DFT results

PET-MAD-S 1.6+D3(BJ) (machine-learned potential) run on β-V2O5 (P21/m), +2.4% uniaxial strain along [100] finished: lowest ω_opt(Γ) (< 0 if imaginary) = 92.02 1/cm
r2SCAN meta-GGA run on orthorhombic AuK₂As (Cmcm, #63) finished: lowest ω_opt(Γ) (< 0 if imaginary) = 43.09 1/cm, Tr(κ_L)/3 at 300 K = 1.012 W m-1 K-1, direction-averaged lattice contribution to the thermal conductivity at 300 K with every element isotopically pure = 1.014 W m-1 K-1
PET-MAD-S 1.6 (machine-learned potential) run on Ag2Ga2STe3 (C2), at 1.5 GPa finished: lowest ω_opt(Γ) (< 0 if imaginary) = 24.99 1/cm
rVV10 run on orthorhombic sulfur (Cmme, #67), at 2 GPa finished: lowest ω_opt(Γ) (< 0 if imaginary) = 96.70 1/cm